Calculated properties

At the r2SCAN level, Mg7Pd2Ga2 [C2/m] shows a width of hyperbolic range of 0.00 eV and a mean interband ε2 from 800 to 2500 nm of 48.
At the r²SCAN+rVV10 level, Rb3PrBi2Se6 (rubidium praseodymium bismuth selenide) [#12] shows an electrons per atom (filled shells, Rb 4p) of 6.0, a band centre from the valence band top (filled shells, Rb 4p) of -10.45 eV, an electrons per atom (filled shells, Pr 5d) of 1.8, an electrons per atom (filled shells, Bi 6s) of 2.0, a band centre from the valence band top (filled shells, Bi 6s) of -9.69 eV and an electrons per atom (filled shells, Bi 6p) of 2.2.
According to HSE06+SOC, electron carriers in Cs2ZrCl6 (cesium zirconium chloride) [#225] has a Seebeck coefficient at 900 K (doping 1e+18 per cm³) of -818 μV/K, a Seebeck coefficient at 900 K (doping 1e+19 per cm³) of -619 μV/K, a Seebeck coefficient at 900 K (doping 1e+20 per cm³) of -420 μV/K and a Seebeck coefficient at 900 K (doping 1e+21 per cm³) of -221 μV/K.
At the r²SCAN+rVV10 level, GaNb4Te6Se2 [#44] shows an effective density of valence states at 300 K of 7.4e+19 per cm³, a distance to the next valence band of its spin of 0.22 eV and a distance to the valence top of the other spin of 0.19 eV.
At the r²SCAN+U level, YbNiO3 perovskite [#14] shows a mean electron mass of 2.40 electron masses.
According to r2SCAN, Pd4Pt4Te (palladium platinum telluride) [#139] has a states at the Fermi level of 0.87 per eV per atom.
At the PBEsol level, neutral V_Cu (site 4 of 4) in Cu8In3Sn intermetallic [#8] (36-atom cell) shows a density of states within about 0.4 eV of the Fermi level of 0.260 states/eV per atom.
At the r2SCAN level, Ni3CrTe4 (nickel chromium telluride) [#215] shows an elastic constant (C11) of 66.7 GPa, an elastic constant (C12) of 32.2 GPa and an elastic constant (C44) of 23.6 GPa.
According to HSE06, Ba3Ca(CN2)N2 [#62] has a theoretical band gap of 2.29 eV.
According to SevenNet-l3i5 (machine-learned potential), Au2NiGa intermetallic [#139] (remark: doubtful: it relaxed to a cell whose proportions differ from the given one's by over 8%) has a shear modulus (Hill average) of 14.99 GPa, a Young's modulus (Hill average) of 43.34 GPa, an elastic constant C11 of 164.2 GPa, an elastic constant C12 of 123.0 GPa, an elastic constant C13 of 128.1 GPa and an elastic constant C33 of 132.6 GPa.
According to r2SCAN, Mo2P (molybdenum phosphide) [#189] has a spin polarisation of the current, negative for the minority spin of 0.00 %, a lowest plasma frequency of any direction of 3.16 eV, a highest plasma frequency of any direction of 5.31 eV, a resistivity times mean free path of 11.2 10⁻¹⁶ Ω m², a resistivity times mean free path, along the best axis of 6.6 10⁻¹⁶ Ω m² and a resistivity times mean free path, along the worst axis of 17.1 10⁻¹⁶ Ω m².
According to r2SCAN, MgCuZn4 intermetallic [#51] has a states at the Fermi level per eV per atom of its element (Cu 3d) of 0.055 and a states at the Fermi level per eV per atom of its element (Zn 3d) of 0.005.
At the rVV10 level, TiMo2S5Se [#156] shows a volume of 19.2 Å³ per atom.
At the RPA@r²SCAN level, CsKSeS [#156] shows an energy of formation of -1.18 eV per atom.
At the r2SCAN level, YPt6In [P4/mmm] shows a mean Bader basin volume (Y) of 12.0 Å³, a mean Bader basin volume (Pt) of 18.1 Å³ and a mean Bader basin volume (In) of 12.9 Å³.
According to r2SCAN, RbSr4(BO3)3 [#40] has a shear modulus of 45.2 GPa, a Young's modulus of 115 GPa, a Poisson ratio of 0.27, a density of 4.41 g/cm³, a hydrostatic bulk modulus of 83.8 GPa and a universal anisotropy index of 0.15.